K2MoO4 (Fddd)
functional: r²SCAN
electron self-trapping energy: 1.03 eV
depth of the self-trapped electron's level: 2.29 eV
depth of the level of an electron self-trapped on Mo: 2.29 eV